crystal  symmetry  theory  result
Pd<sub>2</sub>PtCuHg<sub>2</sub>  P4mm  r2SCAN  magnetic moment 0.00 μB/formula unit
Pt<sub>2</sub>NiGe  I4/mmm  r2SCAN  net moment 0.00 μB/formula unit